| formula | symmetry | theory | average DOS within approximately ±0.2 eV of the Fermi level [states/eV per atom] | ⟨v_F⟩ [10⁵ m/s] |
|---|---|---|---|---|
| L12 AlCu3 | Pm-3m | rVV10 | 0.308 | 10.61 |